Computed values

Q: What does r2SCAN give for tetragonal AgMgVO₄ (I4̄) (remark: signs depend on the cell's orientation)?
A: The linear electrooptic coefficient r13 (electronic only) is -2.13 pm/V, the linear electrooptic coefficient r41 (electronic only) is 1.37 pm/V, the linear electrooptic coefficient r51 (electronic only) is -1.95 pm/V and the linear electrooptic coefficient r63 (electronic only) is 1.50 pm/V.

Task: estimate the r2SCAN result for 18H-silicon carbide (remark: signs depend on the cell's orientation).
Answer: linear electrooptic coefficient r51 (electronic only) 0.52 pm/V, linear electrooptic coefficient r13 (electronic only) 0.54 pm/V, linear electrooptic coefficient r33 (electronic only) -0.82 pm/V and linear electrooptic coefficient r22 (electronic only) 0.00 pm/V

Q: What does r2SCAN give for rhombohedral BiMgO₃ (R3) (remark: signs depend on the cell's orientation)?
A: The linear electrooptic coefficient r33 (electronic only) is -1.85 pm/V, the linear electrooptic coefficient r51 (electronic only) is 1.13 pm/V, the linear electrooptic coefficient r41 (electronic only) is 0.00 pm/V, the linear electrooptic coefficient r11 (electronic only) is -1.48 pm/V, the linear electrooptic coefficient r13 (electronic only) is 1.01 pm/V and the linear electrooptic coefficient r22 (electronic only) is -0.18 pm/V.

Task: estimate the r2SCAN result for monoclinic molybdenum(VI) oxide (Pc) (remark: signs depend on the cell's orientation).
Answer: linear electrooptic coefficient r33 (electronic only) -7.01 pm/V, linear electrooptic coefficient r62 (electronic only) -4.90 pm/V, linear electrooptic coefficient r11 (electronic only) -6.26 pm/V, linear electrooptic coefficient r21 (electronic only) -4.07 pm/V, linear electrooptic coefficient r31 (electronic only) -0.44 pm/V and linear electrooptic coefficient r23 (electronic only) -0.36 pm/V

Task: estimate the r2SCAN result for rhombohedral Bi₂MgHfO₆ (R3) (remark: signs depend on the cell's orientation).
Answer: linear electrooptic coefficient r33 (electronic only) 0.59 pm/V, linear electrooptic coefficient r13 (electronic only) 1.13 pm/V, linear electrooptic coefficient r51 (electronic only) 1.19 pm/V, linear electrooptic coefficient r22 (electronic only) 0.57 pm/V, linear electrooptic coefficient r11 (electronic only) 0.20 pm/V and linear electrooptic coefficient r41 (electronic only) 0.00 pm/V

Q: What does r2SCAN and r2SCAN+rVV10 give for hexagonal gallium(II) sulfide (P6̄m2) (remark: signs depend on the cell's orientation)?
A: The linear electrooptic coefficient r22 (electronic only) is 1.90 pm/V.

Q: What does r2SCAN and r2SCAN+rVV10 give for MgGaAlTe4 (I-4) (remark: signs depend on the cell's orientation)?
A: The linear electrooptic coefficient r41 (electronic only) is -4.01 pm/V, the linear electrooptic coefficient r63 (electronic only) is -4.18 pm/V, the linear electrooptic coefficient r13 (electronic only) is 0.82 pm/V and the linear electrooptic coefficient r51 (electronic only) is 0.78 pm/V.

Q: What does r2SCAN give for melilite-type Na₂LiBe₂F₇ (remark: signs depend on the cell's orientation)?
A: The linear electrooptic coefficient r41 (electronic only) is -0.02 pm/V and the linear electrooptic coefficient r63 (electronic only) is -0.02 pm/V.

Q: What does r2SCAN give for orthorhombic lithium sodium tetraborate (Fdd2) (remark: signs depend on the cell's orientation)?
A: The linear electrooptic coefficient r23 (electronic only) is 0.06 pm/V, the linear electrooptic coefficient r51 (electronic only) is 0.15 pm/V, the linear electrooptic coefficient r42 (electronic only) is 0.06 pm/V, the linear electrooptic coefficient r33 (electronic only) is -0.24 pm/V and the linear electrooptic coefficient r13 (electronic only) is 0.14 pm/V.

Q: What does r2SCAN give for rhombohedral neodymium aluminum borate (remark: signs depend on the cell's orientation)?
A: The linear electrooptic coefficient r11 (electronic only) is 0.78 pm/V and the linear electrooptic coefficient r41 (electronic only) is 0.00 pm/V.

Task: estimate the r2SCAN result for ordered Hf₀.₅Zr₀.₅O₂ (P4̄m2) (remark: signs depend on the cell's orientation).
Answer: linear electrooptic coefficient r51 (electronic only) -0.18 pm/V and linear electrooptic coefficient r13 (electronic only) -0.16 pm/V

Q: What does r2SCAN give for rhombohedral Ag₃AuS₂ (R32) (remark: signs depend on the cell's orientation)?
A: The linear electrooptic coefficient r11 (electronic only) is -2.19 pm/V and the linear electrooptic coefficient r41 (electronic only) is 0.00 pm/V.